Computed values

Within r2SCAN meta-GGA, tetragonal ZrInAl2 (space group I-4m2) is found to have a ρλ figure of merit for basal-plane transport of 16.84 10⁻¹⁶ Ω m² and a c-axis resistivity–mean free path product of 17.43 10⁻¹⁶ Ω m².

Within r2SCAN meta-GGA, FePd6Au2 (space group C2/m) is found to have a μ_Fe of 3.60 μ_B and a μ_Au of 0.06 μ_B.

Within HSE06 hybrid DFT, tetragonal Cd3Al2O6 (space group I4/mmm) (under 6 GPa) (remark: doubtful: the result may have an error that comes from the set-up or the analysis) is found to have an average distance from the Cd site to its first coordination shell of 2.326 Å.

tetragonal ZrTi2Cu (space group P4/mmm) was studied in r2SCAN meta-GGA, where its absolute value of the nuclear quadrupole coupling constant of titanium equals 6.90 MHz, its highest Ti NQR frequency equals 1.48 MHz, its electric field gradient (EFG) Vzz at copper nuclei equals -3.08 ×10²¹ V/m², its EFG asymmetry parameter η at the Cu site equals 0.00, its absolute value of the nuclear quadrupole coupling constant of copper equals 16.4 MHz and its highest Cu NQR frequency equals 8.20 MHz.

Within r2SCAN meta-GGA, monoclinic Sr3RuC4 (space group C2/m) is found to have a solar absorptance of an opaque sample of 61 %, a spectral extent of optical hyperbolicity of 0.00 eV and a ⟨ε2^inter⟩ (800–2500 nm) of 10.

Mg2TeO5 (space group C2/c) was studied in r2SCAN meta-GGA, where its root-mean-square displacement of Mg along one axis at 0 K equals 0.050 Å, its root-mean-square displacement of Te along one axis at 0 K equals 0.028 Å and its root-mean-square displacement of O along one axis at 0 K equals 0.053 Å.

Within r2SCAN meta-GGA, rhombohedral Cu2(SO4)3 (space group R-3) is found to have a rigidity modulus of 37.2 GPa, a Young's modulus (Y) of 91.9 GPa, a Poisson ratio (ν) of 0.23, a mass per unit volume of 3.34 g/cc, a bulk modulus (K) of 57.4 GPa and an elastic anisotropy index Aᵁ of 0.26.

Within r2SCAN meta-GGA, monoclinic NaTm(SO4)2 (space group P21/m) (at T = 300 K) is found to have a median mean free path (MFP) of heat-conducting phonons of 11 nm, a median speed of heat-carrying phonons of 2.2 km s⁻¹ and a median lifetime of the phonons responsible for heat conduction of 4.4 ps.